Task: estimate the DFT (r2SCAN) result for VCo3 in P63/mmc.
Answer: largest atom-resolved magnetic moment 1.21 μB, spontaneous magnetization 0.51 T and modulus of the electron spin polarization P(EF) 91 %